Calculated properties

crystal  space group  case  method  remark  result  measured
Ga5Zn3Ba2  P-4m2  -  r2SCAN+rVV10  -  bulk elastic modulus 56 GPa  -
Y6CoBiSb  P-6  +3% biaxial strain in the (10-10) plane  DFT-r2SCAN  -  E_strain 13.37 meV/atom; average of the two in-plane principal stresses (tension taken as positive) 2.602 GPa  -
Sr2Ga2O5  Pbca  -  r2SCAN shifted to the HSE06 gap  -  threshold energy for direct absorption of 1 per micrometer 4.91 eV; calculated E_onset − Eg 0.08 eV; threshold energy for direct absorption of 10 per micrometer 5.59 eV; α_dir(589 nm) 0.00 per μm; maximum theoretical PV efficiency for a 0.5-micrometer-thick absorber (direct absorption only) 0.0 %  -
Ti4GeSbN2  P-6m2  -  DFT-r2SCAN  -  principal EFG component Vzz at the Ge site -19.8 ×10²¹ V/m²; (Vxx − Vyy)/Vzz at the Ge site 0.00; Ge quadrupolar coupling constant CQ (absolute value) 93.8 MHz; position of the highest-frequency peak in the germanium NQR spectrum 15.6 MHz; principal EFG component Vzz at the Sb site -21.3 ×10²¹ V/m²; (Vxx − Vyy)/Vzz at the Sb site 0.00  -
Mo3C  Pnma  -  PET-OMat-S (machine-learned potential)  -  enthalpy of formation 0.01 eV per atom  -
ilmenite-type MnSnO3  R-3  -  r2SCAN+U  without scattering by spins  a-axis lattice thermal conductivity κ_lat at room temperature (r2SCAN+U, phonon BTE) 9.36 W/(m K); lattice thermal conductivity along the b axis at room temperature (BTE, r2SCAN+U) 9.36 W/(m K); lattice thermal conductivity along the c axis at room temperature (BTE, r2SCAN+U) 7.04 W/(m K); maximum directional κL at room temperature from the r2SCAN+U phonon Boltzmann transport equation 9.36 W/(m K); orientation-averaged κph at room temperature with all elements monoisotopic (Boltzmann transport, r2SCAN with a Hubbard U correction) 8.66 W/(m K)  -
Na3CeSb3Se8  R-3m  -  r2SCAN+rVV10  -  occupation n_4p per Se atom 4.7; mean energy of the filled selenium 4p states measured from the valence band edge -2.12 eV  -
RhPTe  Pbca  at 600 K  DFT-r2SCAN  -  median mean free path of heat-carrying phonons 52 nm; median group velocity vg of the heat carriers 2.8 km s⁻¹; κ-weighted median phonon relaxation time 18 ps  -
CsCl-type HgNd  -  -  DFT-r2SCAN  doubtful: the cells may be in different spin or electronic states, so their differences needn't come from the stated change  enthalpy of formation -0.57 eV per atom  -
VAu5  P2/m  +1.5% biaxial strain in the (001) plane  SevenNet-l3i5 (machine-learned potential)  -  frequency of the highest optical mode at Γ in the computed cell 169.4 cm⁻¹; E_strain 1.774 meV/atom; average of the two in-plane principal stresses (tension taken as positive) 1.021 GPa  -
WFeO3F2  Cmcm  -  r2SCAN+U  -  molecular-field ordering temperature 15 K; Curie–Weiss temperature -17 K  -
14H-silicon carbide  -  -  mBJ  -  calculated band gap Eg 2.76 eV  SiC (8H, P63mc): band gap 2.86 eV (indirect, exciton gap)
AlZrMg  P-62m  -  DFT-r2SCAN  -  elastic stiffness constant C11 166 GPa; elastic stiffness constant C12 36.0 GPa; elastic stiffness constant C13 58.9 GPa; elastic stiffness constant C33 138 GPa; elastic stiffness constant C44 88.3 GPa  -
In2CuAgS4  I-4  at 300 K  DFT-r2SCAN  -  κ_lat (a axis) 2.5 W/(m K); b-axis lattice thermal conductivity 2.5 W/(m K); lattice thermal conductivity κl in the c direction 2.5 W/(m K)  -
SrWF5  C2/c  -  r2SCAN+U  -  specific heat at constant volume at 298 K 0.416 J g⁻¹ K⁻¹  -
Al0.3125Ga0.6875Sb/Al0.4375Ga0.5625As0.3125Sb0.6875 on GaSb(001)  -  -  HSE06+SOC  -  conduction-band edge of Al0.4375Ga0.5625As0.3125Sb0.6875 above that of Al0.3125Ga0.6875Sb -0.158 eV; valence-band edge of Al0.3125Ga0.6875Sb above that of Al0.4375Ga0.5625As0.3125Sb0.6875 0.114 eV; calculated band gap of Al0.3125Ga0.6875Sb 0.984 eV; calculated band gap of Al0.4375Ga0.5625As0.3125Sb0.6875 0.940 eV  -